WGaAl$_4$ in P6$_3$22
functional: DFT (r2SCAN)
DOS(E$_F$) (with SOC): 0.14 per eV per atom